First-principles data

1. CuBC4N4 (P-43m, no. 215): DFT-r2SCAN 1D u_rms(Cu) at 0 K 0.056 Å, 1D u_rms(B) at 0 K 0.063 Å, 1D u_rms(C) at 0 K 0.073 Å, 1D u_rms(N) at 0 K 0.081 Å
2. BaSr2Ge3O9 (P-1, no. 2): DFT-r2SCAN 1D u_rms(Ba) at 0 K 0.041 Å, 1D u_rms(Sr) at 0 K 0.041 Å, 1D u_rms(Ge) at 0 K 0.038 Å, 1D u_rms(O) at 0 K 0.061 Å
3. NaCu3F7 (C2/c): DFT-r2SCAN 1D u_rms(Na) at 0 K 0.074 Å, 1D u_rms(Cu) at 0 K 0.044 Å, 1D u_rms(F) at 0 K 0.067 Å
4. orthorhombic NiSe2: DFT-r2SCAN 1D u_rms(Ni) at 0 K 0.045 Å, 1D u_rms(Se) at 0 K 0.039 Å
5. double perovskite Sr2SmSbO6: DFT-r2SCAN 1D u_rms(Sr) at 0 K 0.042 Å, 1D u_rms(Sm) at 0 K 0.030 Å, 1D u_rms(Sb) at 0 K 0.028 Å, 1D u_rms(O) at 0 K 0.060 Å
6. Ca2Zn2As3 (C2/m): DFT-r2SCAN 1D u_rms(Ca) at 0 K 0.053 Å, 1D u_rms(Zn) at 0 K 0.048 Å, 1D u_rms(As) at 0 K 0.042 Å
7. KNaZnP2O7 (P21/c, no. 14): DFT-r2SCAN 1D u_rms(K) at 0 K 0.070 Å, 1D u_rms(Na) at 0 K 0.064 Å, 1D u_rms(Zn) at 0 K 0.045 Å, 1D u_rms(P) at 0 K 0.045 Å, 1D u_rms(O) at 0 K 0.064 Å
8. B2 ScZn (Pm-3m, no. 221): DFT-r2SCAN 1D u_rms(Sc) at 0 K 0.048 Å, 1D u_rms(Zn) at 0 K 0.049 Å
9. Y2AlVO6 (P21/c, no. 14): r2SCAN+U 1D u_rms(Y) at 0 K 0.035 Å, 1D u_rms(Al) at 0 K 0.042 Å, 1D u_rms(V) at 0 K 0.035 Å, 1D u_rms(O) at 0 K 0.053 Å
10. CuWO4 (P-1, no. 2): DFT-r2SCAN 1D u_rms(Cu) at 0 K 0.041 Å, 1D u_rms(W) at 0 K 0.029 Å, 1D u_rms(O) at 0 K 0.057 Å
11. M'-YTaO4 (P2/c): DFT-r2SCAN 1D u_rms(Y) at 0 K 0.034 Å, 1D u_rms(Ta) at 0 K 0.027 Å, 1D u_rms(O) at 0 K 0.054 Å
12. åkermanite-type Sr2CuSi2O7: DFT-r2SCAN 1D u_rms(Sr) at 0 K 0.043 Å, 1D u_rms(Cu) at 0 K 0.047 Å, 1D u_rms(Si) at 0 K 0.043 Å, 1D u_rms(O) at 0 K 0.063 Å